At the r²SCAN+SOC level, LiAuF6 [R-3] shows a valence-band spin splitting of 0.00 meV, a spin-splitting parameter α of the valence band of 0.00 eV Å, an energy separation of the spin-split conduction bands of 0.00 meV and a conduction-band spin-splitting coefficient α of 0.00 eV Å.

According to r²SCAN+SOC, K2YInCl6 [R3] has a valence-band spin splitting of 0.00 meV, an energy separation of the spin-split conduction bands of 46 meV and a conduction-band spin-splitting coefficient α of 0.34 eV Å.

At the r²SCAN+SOC level, C16H12N2O4S [P-1] shows a valence-band spin splitting of 0.00 meV, a spin-splitting parameter α of the valence band of 0.00 eV Å, an energy separation of the spin-split conduction bands of 0.00 meV and a conduction-band spin-splitting coefficient α of 0.00 eV Å.

According to r²SCAN+SOC, yttrium molybdate (Y2Mo3O12) [P-421m] has a valence-band spin splitting of 11 meV and an energy separation of the spin-split conduction bands of 0.00 meV.